Computed values

Task: estimate the r2SCAN shifted to the HSE06 gap result for orthorhombic RbSrCuF6 (Imma).
Answer: static index of refraction (electronic only) 1.56, high-frequency dielectric constant ε_∞ 2.42, 589 nm refractive index 1.59, birefringence in the long-wavelength limit 0.022, Δn at 589 nm 0.033 and Abbe no. 18

Task: estimate the r2SCAN shifted to the HSE06 gap result for orthorhombic Na2ZnSe2 (Ibam).
Answer: static index of refraction (electronic only) 2.18, high-frequency dielectric constant ε_∞ 4.76, 589 nm refractive index 2.31, birefringence in the long-wavelength limit 0.091, Δn at 589 nm 0.104 and Abbe no. 12

Task: estimate the r2SCAN+U shifted to the HSE06 gap result for monoclinic YCrO4 (P21/c).
Answer: static index of refraction (electronic only) 2.15, high-frequency dielectric constant ε_∞ 4.64, 589 nm refractive index 2.30, birefringence in the long-wavelength limit 0.144, Δn at 589 nm 0.161 and photon energy at which the direct absorption coefficient reaches 1 μm⁻¹ 2.32 eV

Q: What does r2SCAN+rVV10 shifted to the HSE06 gap give for orthorhombic Y2CuInTe4 (Cmcm)?
A: The static index of refraction (electronic only) is 3.26, the high-frequency dielectric constant ε_∞ is 10.6, the 589 nm refractive index is 3.96, the birefringence in the long-wavelength limit is 0.067, the Δn at 589 nm is 0.225 and the photon energy at which the direct absorption coefficient reaches 1 μm⁻¹ is 1.21 eV.

Q: What does r2SCAN+rVV10 shifted to the HSE06 gap give for C13H9ClO2 (P-1)?
A: The static index of refraction (electronic only) is 1.81, the high-frequency dielectric constant ε_∞ is 3.26, the 589 nm refractive index is 1.86, the birefringence in the long-wavelength limit is 0.325, the Δn at 589 nm is 0.368 and the Abbe no. is 22.

Task: estimate the r2SCAN+rVV10 shifted to the HSE06 gap result for triclinic C9H6N2O (P-1).
Answer: static index of refraction (electronic only) 1.75, high-frequency dielectric constant ε_∞ 3.07, 589 nm refractive index 1.80, birefringence in the long-wavelength limit 0.337, Δn at 589 nm 0.389 and Abbe no. 21

Q: What does r2SCAN shifted to the HSE06 gap give for monoclinic Sr2ScNbO6 (C2/m)?
A: The static index of refraction (electronic only) is 2.06, the high-frequency dielectric constant ε_∞ is 4.24, the 589 nm refractive index is 2.11, the birefringence in the long-wavelength limit is 0.016, the Δn at 589 nm is 0.016 and the Abbe no. is 29.

Task: estimate the r2SCAN shifted to the HSE06 gap result for orthorhombic CsOCN (Ima2).
Answer: static index of refraction (electronic only) 1.60, high-frequency dielectric constant ε_∞ 2.56, 589 nm refractive index 1.62, birefringence in the long-wavelength limit 0.149, Δn at 589 nm 0.158 and Abbe no. 53